Q: What does r2SCAN give for Na7O2At3 (I4/mmm)?
A: The mean Bader basin volume (Na) is 9.7 Å³, the mean Bader basin volume (O) is 23.1 Å³ and the mean Bader basin volume (At) is 58.1 Å³.

Q: What does r2SCAN give for Mg3Sc3Y (No. 176)?
A: The mean Bader basin volume (Y) is 28.3 Å³, the mean Bader basin volume (Sc) is 25.3 Å³ and the mean Bader basin volume (Mg) is 23.4 Å³.